Crystal; Space group; Case; Theory; Remark; Result; experiment
lithium potassium sulfate (KLiSO4); Pna21; -; a learned potential, harmonic, at constant volume, without any electrons' part, on a structure that the potential relaxed and DFT didn't; -; harmonic vibrational heat capacity at T = 298 K using a machine-learning force field (MLFF) 116.9 J/(mol K); -
NiScTeO6; P42nm; -; r²SCAN+U; -; "phonon entropy at 50 K 7.2 J/(mol K); phonon entropy at 100 K 30.6 J/(mol K); phonon entropy at 200 K 93.6 J/(mol K); phonon entropy at 298 K 152.1 J/(mol K); phonon entropy at 600 K 283.5 J/(mol K); phonon entropy at 1000 K 392.4 J/(mol K)"; -
Nb5VRu4; C2/m; -; r2SCAN meta-GGA; -; "E_above_hull 41 meV/atom; cohesive energy E_c 6.46 eV/atom; total density of states (TDOS) at E_F 0.65 per eV per atom; bare Sommerfeld coefficient 15.3 mJ/(mol K²); calculated density 9.72 g/cc"; -
digallium pentatelluride (Ga2Te5); C2/m; -; r²SCAN+rVV10; -; "phonon entropy at 50 K 60.2 J/(mol K); phonon entropy at 100 K 137.9 J/(mol K); phonon entropy at 200 K 243.6 J/(mol K); phonon entropy at 298 K 310.1 J/(mol K); phonon entropy at 600 K 429.8 J/(mol K); phonon entropy at 1000 K 518.7 J/(mol K)"; -
BaNiO2; Cmcm; -; r²SCAN+U; -; "static bulk modulus 84 GPa; incompressibility at 0 K 81 GPa; incompressibility at room temperature 77 GPa; heat capacity C_p at room temperature 83.2 J/(mol K); gravimetric heat capacity (T = 300 K) 0.365 kJ/(kg K)"; -
CaRh6SiP3; P-6m2; -; r2SCAN meta-GGA; -; "E_above_hull 1 meV/atom; cohesive energy E_c 5.47 eV/atom; total density of states (TDOS) at E_F 0.45 per eV per atom; bare Sommerfeld coefficient 11.7 mJ/(mol K²); calculated density 8.31 g/cc"; -
LaRhPtGe2; P4/nmm; -; r2SCAN meta-GGA; -; "E_above_hull 0.0 meV/atom; cohesive energy E_c 5.59 eV/atom; total density of states (TDOS) at E_F 0.39 per eV per atom; bare Sommerfeld coefficient 4.60 mJ/(mol K²); calculated density 10.17 g/cc; formation energy E_f calculated with spin–orbit coupling (SOC) -1.023 eV/atom"; -
wurtzite zinc selenide (ZnSe); -; pressure: 4 GPa; GGA-PBEsol; -; standard entropy at 298.15 K 71.08 J/(mol K); ZnSe (F-43m) at ambient pressure: standard entropy 16.8 cal/(mol K) (298 K)
LuNi2Ge2; Fmmm; -; PBEsol+DMFT; -; Sommerfeld coefficient 8.205 mJ/(mol K²); -
CoPtSi2; Pmc21; -; PBEsol+DMFT; -; Sommerfeld coefficient 2.632 mJ/(mol K²); -
Sc5Co2Al4; Pbam; -; r2SCAN meta-GGA; -; "E_above_hull 10 meV/atom; cohesive energy E_c 4.46 eV/atom; total density of states (TDOS) at E_F 0.46 per eV per atom; bare Sommerfeld coefficient 11.9 mJ/(mol K²); calculated density 3.83 g/cc"; -
SrPtZn; P63/mmc; -; r2SCAN meta-GGA; -; "E_above_hull 0.0 meV/atom; cohesive energy E_c 3.76 eV/atom; total density of states (TDOS) at E_F 0.36 per eV per atom; bare Sommerfeld coefficient 2.55 mJ/(mol K²); calculated density 8.20 g/cc; formation energy E_f calculated with spin–orbit coupling (SOC) -0.744 eV/atom"; -
antifluorite lithium telluride (Li2Te); -; -; r2SCAN meta-GGA; -; "constant-volume heat capacity at 50 K 18.0 J/(mol K); constant-volume heat capacity at 100 K 37.5 J/(mol K); constant-volume heat capacity at 200 K 60.0 J/(mol K); constant-volume heat capacity at 298 K 67.5 J/(mol K); constant-volume heat capacity at 600 K 72.9 J/(mol K); constant-volume heat capacity at 1000 K 74.1 J/(mol K)"; -
HoGa3; P63/mmc; -; r2SCAN meta-GGA; -; "E_above_hull 11 meV/atom; total density of states (TDOS) at E_F 0.27 per eV per atom; bare Sommerfeld coefficient 2.56 mJ/(mol K²); calculated density 8.32 g/cc"; HoGa3 (δ, β-PuAl3 type, P63/mmc): density 8.26 g/cm³ (X-ray diffraction)
Co2ZrSn; P63/mmc; -; r2SCAN meta-GGA; -; "E_above_hull 85 meV/atom; cohesive energy E_c 4.91 eV/atom; total density of states (TDOS) at E_F 0.48 per eV per atom; bare Sommerfeld coefficient 4.52 mJ/(mol K²); calculated density 8.38 g/cc; formation energy E_f calculated with spin–orbit coupling (SOC) -0.311 eV/atom"; Co2ZrSn (AlCu2Mn type, Fm-3m): density 8.99 g/cm³ (X-ray density)
Mn2InP2; Cmmm; -; PBEsol+DMFT; not the ground state; Sommerfeld coefficient 46.570 mJ/(mol K²); -
Au2Sn3; C2/m; -; r2SCAN meta-GGA; -; "E_above_hull 60 meV/atom; cohesive energy E_c 3.38 eV/atom; total density of states (TDOS) at E_F 0.37 per eV per atom; bare Sommerfeld coefficient 4.40 mJ/(mol K²); calculated density 9.91 g/cc; formation energy E_f calculated with spin–orbit coupling (SOC) -0.065 eV/atom"; -
NdPd2Si2; I4/mmm; -; r2SCAN meta-GGA; -; "phonon entropy at 50 K 16.5 J/(mol K); phonon entropy at 100 K 54.5 J/(mol K); phonon entropy at 200 K 118.0 J/(mol K); phonon entropy at 298 K 162.5 J/(mol K); phonon entropy at 600 K 245.5 J/(mol K); phonon entropy at 1000 K 308.5 J/(mol K)"; -
La6IrP2S3; C2/m; -; r²SCAN+rVV10; -; "E_above_hull 38 meV/atom; cohesive energy E_c 6.08 eV/atom; total density of states (TDOS) at E_F 0.46 per eV per atom; bare Sommerfeld coefficient 13.1 mJ/(mol K²); calculated density 6.21 g/cc; formation energy E_f calculated with spin–orbit coupling (SOC) -1.960 eV/atom"; -
V3Zn2N; P4132; -; r2SCAN meta-GGA; -; "constant-volume heat capacity at 50 K 13.2 J/(mol K); constant-volume heat capacity at 100 K 56.4 J/(mol K); constant-volume heat capacity at 200 K 105.6 J/(mol K); constant-volume heat capacity at 298 K 125.4 J/(mol K); constant-volume heat capacity at 600 K 142.8 J/(mol K); constant-volume heat capacity at 1000 K 147.0 J/(mol K)"; -
MgAg5; R32; -; r2SCAN meta-GGA; -; "E_above_hull 10 meV/atom; cohesive energy E_c 2.75 eV/atom; total density of states (TDOS) at E_F 0.28 per eV per atom; bare Sommerfeld coefficient 4.02 mJ/(mol K²); calculated density 8.96 g/cc"; -
Ta2Fe3Co; P63/mmc; -; PBEsol+DMFT; -; Sommerfeld coefficient 36.168 mJ/(mol K²); -
HfTiLi2; P4mm; -; PBEsol+DMFT; -; Sommerfeld coefficient 7.256 mJ/(mol K²); -
tin disulfide (SnS2); R-3m; -; r²SCAN+rVV10; -; "phonon entropy at 50 K 9.0 J/(mol K); phonon entropy at 100 K 26.7 J/(mol K); phonon entropy at 200 K 61.2 J/(mol K); phonon entropy at 298 K 87.0 J/(mol K); phonon entropy at 600 K 136.5 J/(mol K); phonon entropy at 1000 K 174.3 J/(mol K)"; SnS2 (trigonal, P-3m1): standard entropy 87 J/(mol K)